Simulation summary

compound; space group; system; method; remark; surface formation energy [J m⁻²]
potassium fluoride(10-10) surface; P63/mmc, hexagonal; -; DFT-r2SCAN; -; 0.36
ZrPd7As2(1 0 0) surface; I4/mmm, tetragonal; film thickness 8.1 Å; vdW-DF2; doubtful: it includes the strain energy of another functional's geometry; 0.89
ScAlCO; R-3m; (01-12) surface; DFT-r2SCAN; -; 1.60
NbV2Ga(2 1 1) surface; P42/mmc, tetragonal; -; DFT-r2SCAN; -; 2.10
Ba2Ag2CoO2Se2; I4/mmm; (103) surface, ending in half a plane of OSe2 over BaAg; DFT-r2SCAN; -; 0.67
Mg7GeMo16O56(0 0 1) surface; P1, triclinic; -; DFT-r2SCAN; -; 0.15
CsCl-type ZrZn(1 0 0) surface; -; -; DFT-r2SCAN; -; 1.99
Rb2MoO4; C2/m; (40-1) surface; r2SCAN+rVV10; -; 0.34
HfRhAs(10-10) surface; P63mc, hexagonal; -; DFT-r2SCAN; -; 1.89
AlPSe2S2(0 0 1) surface; P222, orthorhombic; -; DFT-r2SCAN; -; 0.03
BaTeS3(0 1 0) surface; Pnma, orthorhombic; -; r2SCAN+rVV10; -; 0.40
TiCo2Be(1 1 0) surface; P4/mmm, tetragonal; -; DFT-r2SCAN; -; 2.43
TlPb2Br5; I4/mcm; (103) surface; r2SCAN+rVV10; -; 0.27
Lu2MnO3(CN2); P-6m2, hexagonal; (11-22) surface; r2SCAN+rVV10; -; 1.37
AcAsS(1 1 0) surface; P4mm, tetragonal; -; DFT-r2SCAN; -; 0.87
Ti2Nb3N5; C2/m; (010) surface, 8.6 Å film; DFT-r2SCAN; -; 1.30
Nb4MoGe5Sb5(0 0 1) surface; P4/n, tetragonal; -; DFT-r2SCAN; -; 0.87
zinc-blende HgSe; F-43m; (210) surface; r2SCAN+rVV10; perhaps lowered by a distortion; 0.34
BaWN3(0 1 0) surface; C2/m, monoclinic; film thickness 7.7 Å; DFT-r2SCAN; -; 0.74
IrCo2NiGa4(11-20) surface; R-3m, rhombohedral; film thickness 6.2 Å; HISS; doubtful: it includes the strain energy of another functional's geometry; 1.32
TaMo3(1 0 3) surface; P4/nmm, tetragonal; -; DFT-r2SCAN; -; 3.26
SrLaZn2Si2(11-20) surface; P-3m1, trigonal; film thickness 8.4 Å; DFT-PBEsol; -; 1.27
(NH4)3NaSn4F12; P1; (010) surface; DFT-r2SCAN; -; 0.25
ZrNi5B2(1 0 0) surface; Immm, orthorhombic; film thickness 8.4 Å; HISS; doubtful: it includes the strain energy of another functional's geometry; 2.51
MgAs2; I4122; (110) surface; DFT-r2SCAN; perhaps lowered by a distortion; 0.94
Pt2In3(01-11) surface; P-3m1, trigonal; -; r2SCAN+rVV10; -; 1.11
NaCu2Ga8(1 0 3) surface; I4/mmm, tetragonal; -; DFT-r2SCAN; -; 0.84
Li2Rh3Si5(0 1 1) surface; Ibam, orthorhombic; -; DFT-r2SCAN; -; 1.26
Ca2ZnAsN(1 0 0) surface; P21/m, monoclinic; CaN termination above Ca; DFT-r2SCAN; -; 0.78
DyScS3(1 0 1) surface; Pnma, orthorhombic; -; DFT-r2SCAN; -; 0.78
PrPt5; P6/mmm; (10-11) surface; DFT-r2SCAN; -; 1.84
ZnAl2GeN4(2 3 0) surface; Pmn21, orthorhombic; -; r2SCAN+rVV10; -; 2.34